Simulation summary

crystal & theory & E − E$_{rocksalt}$ [meV atom⁻¹] \\
\hline
zinc-blende strontium oxide & vdW-DF-cx & 254.8 \\